Task: estimate the r²SCAN+U result for MnAsO4 (space group P21/c).
Answer: energy above the ground-state hull 0.0 meV/atom and D_calc 4.46 g/cc

Task: estimate the r²SCAN result for AgMgVO₄ (space group Pnma).
Answer: B/G 2.51, speed of sound (longitudinal) 5.78 km s⁻¹, transverse elastic wave velocity vt 2.95 km s⁻¹, average sound velocity 3.30 km s⁻¹, Debye temperature 430 K and minimum phonon thermal conductivity 1.2 W m⁻¹ K⁻¹

Q: What does r²SCAN give for Zr₂Ti₄N₃S₃ (space group C2/c)?
A: The resistivity × MFP, worst axis is 25.3 ×10⁻¹⁶ Ω m².

Q: What does r²SCAN give for NbVW₄ (space group P4/mmm)?
A: The absorption cross section per unit volume of a small sphere in water from 400 to 700 nm is 11 μm²/μm³ and the absorption cross section per unit volume of a small sphere in water from 700 to 1350 nm is 4.2 μm²/μm³.

Q: What does r²SCAN give for V₅W₄Mo (space group P4/mmm)?
A: The DOS at the Fermi level is 0.79 per eV per atom.

Q: What does r²SCAN+rVV10 give for Y8NTe3S3 (space group R-3m)?
A: The Vzz at the S nucleus is 1.25 ×10²¹ V/m², the asymmetry parameter of the electric field gradient at S is 0.82, the abs(CQ) for S is 2.10 MHz and the highest pure quadrupole resonance frequency of sulfur is 1.16 MHz.

Task: estimate the SOGGA result for Zr₄AgAl₃ (space group Pmmm).
Answer: density of states N(E) averaged over approximately EF ± 0.2 eV 0.769 states/eV per atom

Task: estimate the HSE06 result for Mn4Se5S (space group C2/m).
Answer: theoretical bandgap Eg for a single spin orientation 1.53 eV

Q: What does r²SCAN+D3(BJ) give for a sheet of ScHf3Te8 (space group C2/m) (1 layer)?
A: The cleavage energy Ecl is 0.33 J m⁻².

Q: What does GGA-PBEsol give for Nb3Mo3PtAl (space group R3)?
A: The G_Hill is 92.64 GPa, the aggregate Young's modulus Y (VRH) is 244.6 GPa, the elastic stiffness c11 is 341.6 GPa, the elastic stiffness c12 is 158.8 GPa, the elastic stiffness c13 is 177.7 GPa and the elastic stiffness c33 is 331.5 GPa.

Q: What does r²SCAN give for Pd₇GaP₂Te₂ (space group I4/mmm)?
A: The absorption cross section per unit volume of a small sphere in water from 400 to 700 nm is 16 μm²/μm³ and the absorption cross section per unit volume of a small sphere in water from 700 to 1350 nm is 3.0 μm²/μm³.

Q: What does r²SCAN give for PrCo₂Ge₂ (space group I4/mmm)?
A: The plasma frequency is 3.37 eV, the Fermi-surface rms average of vF is 3.58 ×10⁵ m/s, the product of resistivity and mean free path is 16.5 ×10⁻¹⁶ Ω m², the smallest principal plasma frequency is 3.05 eV, the ħω_p (max) is 3.92 eV and the best-axis ρλ is 12.8 ×10⁻¹⁶ Ω m².

Q: What does PBEsol+SOC give for MoTlOCl₄ (space group C2)?
A: The largest on-site spin moment is 0.767 Bohr magnetons and the max. abs. orbital moment on a single atom is 0.033 Bohr magnetons.

Task: estimate the GGA-PBEsol result for PtPdNi₂SiGe₃ (space group Pm) (-2.4% uniaxial strain along [001]).
Answer: cell volume per atom 14.2 Å³ per atom

Task: estimate the r²SCAN+rVV10 result for C28H24N2S2 (space group P-1).
Answer: energy above the ground-state hull 201 meV/atom, crystal binding energy relative to isolated atoms 5.10 eV atom⁻¹ and D_calc 1.36 g/cc

Task: estimate the r²SCAN result for CaMnPH (space group P4/nmm).
Answer: K0 55 GPa

Q: What does r²SCAN with HSE06 band edges give for As_Ge in SrMgGe (space group Pnma) (in the growth that favours it most) (remark: further charges may be stable)?
A: The energy of defect formation with the Fermi level at the gap centre is 0.30 eV.

Q: What does r²SCAN+rVV10 give for Tl2UO2(TeO3)2 (space group P21/c)?
A: The first-neighbor distance r(Te–O) is 1.85 Å, the first-neighbor distance r(U–O) is 1.85 Å and the first-neighbor distance r(Tl–O) is 2.42 Å.

Task: estimate the r²SCAN+rVV10 result for SrGaAlTe₄ (space group P4/nbm) (at 300 K).
Answer: a-axis lattice thermal conductivity of a single 100 nm grain 1.1 W m⁻¹ K⁻¹, phonon thermal conductivity in the b direction inside one 100 nm grain 1.1 W m⁻¹ K⁻¹ and phonon thermal conductivity in the c direction inside one 100 nm grain 1.7 W m⁻¹ K⁻¹

Q: What does r²SCAN give for Sr2MgRh4Sb3 (space group P-4m2)?
A: The 4d-projected local density of states at the Fermi level per eV per strontium atom is 0.51, the 4d-projected local density of states at the Fermi level per eV per rhodium atom is 0.71, the 5s-projected local density of states at the Fermi level per eV per antimony atom is 0.033 and the 5p-projected local density of states at the Fermi level per eV per antimony atom is 0.61.

Task: estimate the HSE06 result for KMn₄(PO₄)₃ (space group Pnma).
Answer: theoretical bandgap 4.42 eV

Q: What does r²SCAN + SOC give for conduction-band electrons in Ag₅(AsO₄)F₂ (space group Amm2) (remark: The undoped crystal's own electrons and holes change the coefficient by 10 μV/K or more up to 10¹⁹ per cm³ at 300 K, up to 10¹⁹ at 600 K and up to 10²⁰ at 900 K, and the second set's often at heavier doping and lower temperature too. Those values hang on the gap, and on giving electrons and holes the same relaxation time. r2SCAN usually makes a gap too narrow. HSE06 gives these bands a gap of 1.15 eV)?
A: The thermopower at 600 K for a doping level of 1e+18 cm⁻³ is -70 uV/K, the thermopower at 600 K for a doping level of 1e+19 cm⁻³ is -80 uV/K and the thermopower at 600 K for a doping level of 1e+20 cm⁻³ is -90 uV/K.

Q: What does r²SCAN give for ZrTiCo (space group P4/nmm)?
A: The 4d-projected local density of states at the Fermi level per eV per zirconium atom is 0.82, the 3d-projected local density of states at the Fermi level per eV per titanium atom is 0.63 and the 3d-projected local density of states at the Fermi level per eV per cobalt atom is 0.58.

Task: estimate the r²SCAN with HSE06 band edges result for Se_Te in Cu₂MgSiTeSe₃ (space group Cm) (in the growth that favours it most) (remark: Its formation energy is below zero at every Fermi level, so either the crystal takes up this defect in bulk, or a competing phase that would limit it isn't listed).
Answer: energy of defect formation with the Fermi level at the gap centre -0.18 eV